Crystal, Space group, Method, Result
Ru4GeSi3, R3, MACE-MPA-0 (machine-learned potential), "unit cell volume (hexagonal axes, 24 atoms) 325.3 Å³"
Ba3SrZr4O12, Pm, DFT (PBE), unit cell volume (20 atoms) 299.3 Å³
Sr2SnTiO6, P4/mmm, DFT (PBEsol), unit cell volume 126.4 Å³; number of formula units Z 1
BaCdSnAs, P4/nmm, r2SCAN meta-GGA, unit cell volume 240.6 Å³; number of atoms in the cell 8